{"formula": "zinc(II) oxide", "sg": "P63mc", "xc": "r²SCAN + spin-orbit coupling", "remark": "The undoped crystal's own electrons and holes change the coefficient by 10 μV/K or more up to 10¹⁸ per cm³ at 900 K, and the second set's often at heavier doping and lower temperature too. Those values hang on the gap, and on giving electrons and holes the same relaxation time. r2SCAN usually makes a gap too narrow. HSE06 gives these bands a gap of 2.45 eV", "electrical conductivity per relaxation time σ/τ of the undoped material at 900 K [×10¹⁸ per Ω m s]": 0.0071}
{"formula": "calcium indium manganese sulfide Ca2In3MnS8", "sg": "R-3m", "xc": "PBEsol", "magnetic moment per atom [Bohr magnetons per atom]": 0.3}
{"formula": "Pt(PO4)(OH)", "sg": "P-1", "xc": "r2SCAN", "O 2p PDOS per atom integrated over occupied states": 4.9, "oxygen 2p band centre (filled states only, valence band top at zero) [eV]": -4.05}
{"formula": "barium indium oxide Ba8In8O19", "sg": "Cm", "xc": "r²SCAN+rVV10", "bulk modulus [GPa]": 100}
{"formula": "Ca-Co-Zn-Ga compound CaCoZn2Ga", "sg": "P4/mmm", "xc": "r2SCAN", "imaginary dielectric function ε2 (interband only) at 0.5 eV": 11, "imaginary dielectric function ε2 (interband only) at 0.75 eV": 7.1, "imaginary dielectric function ε2 (interband only) at 1 eV": 8.9, "imaginary dielectric function ε2 (interband only) at 1.25 eV": 13, "imaginary dielectric function ε2 (interband only) at 1.5 eV": 14, "imaginary dielectric function ε2 (interband only) at 2 eV": 23}
{"formula": "bismuth rhodium sulfide BiRhS2", "sg": "P3m1", "xc": "r²SCAN+rVV10", "density of states at the Fermi level [per eV per atom]": 0.17}
{"formula": "BaAg2CuV2O8", "sg": "P-1", "case": "(001) surface, terminated by half a layer of Cu, with O, O, Ag, O, V, O and Ba beneath", "xc": "r2SCAN", "onset of empty surface states below the bulk CB edge [eV]": 0.72, "half the trace of the surface stress tensor (tensile positive) [N/m]": 0.2}
{"formula": "BaSnTe3", "sg": "C2/m", "xc": "r²SCAN+rVV10 shifted to the HSE06 gap", "theoretical energy difference ΔE (absorption onset minus band gap) [eV]": 0.28, "direct optical absorption onset E_onset at 10 μm⁻¹ [eV]": 1.59, "optical absorption coefficient for vertical transitions at a wavelength of 589 nm [per μm]": 24, "ideal solar cell efficiency for a 0.5 μm thick absorber with direct absorption only [%]": 24.6}